1. Ba4Li3AgSb4 in Imm2, no. 44: r²SCAN (remark: doubtful) orientationally averaged electronic relative permittivity ε_r,∞ 9.261, static refractive index n(0) averaged over directions 3.043
2. InGaAlP3 in P3m1, no. 156: GGA-PBEsol (remark: doubtful) orientationally averaged electronic relative permittivity ε_r,∞ 10.05, static refractive index n(0) averaged over directions 3.170
3. Mg2BeHgZn2Te6 in C2, +2.25% shear strain between [100] and [010]: GGA-PBEsol (remark: doubtful) orientationally averaged electronic relative permittivity ε_r,∞ 8.304, static refractive index n(0) averaged over directions 2.882
4. BeAg2I2Br2 in Fmm2, no. 42: DFT-LDA orientationally averaged electronic relative permittivity ε_r,∞ 4.304, static refractive index n(0) averaged over directions 2.075
5. RbScSe2 in R-3m, no. 166: GGA-PBEsol orientationally averaged electronic relative permittivity ε_r,∞ 6.708, static refractive index n(0) averaged over directions 2.590
6. Sr2Sb2O2S3 in C2/m, +2.4% biaxial strain in the (001) plane: GGA-PBEsol (remark: doubtful) orientationally averaged electronic relative permittivity ε_r,∞ 9.108, static refractive index n(0) averaged over directions 3.018
7. hexagonal La2O3 in P-3m1: r²SCAN orientationally averaged electronic relative permittivity ε_r,∞ 4.451, static refractive index n(0) averaged over directions 2.110, refractive index difference n_e − n_o -0.028 [observed: electronic permittivity 4 (refractive index squared), refractive index 2.03 (at 589 nm, only one index listed)]
8. CsCdTlF4 in I4mm, on the lattice of CsMgTlF4: r²SCAN orientationally averaged electronic relative permittivity ε_r,∞ 2.955, static refractive index n(0) averaged over directions 1.719, refractive index difference n_e − n_o -0.024
9. GaAlP2 in C2/m: r2SCAN+D3(BJ) (remark: doubtful) orientationally averaged electronic relative permittivity ε_r,∞ 10.28, static refractive index n(0) averaged over directions 3.206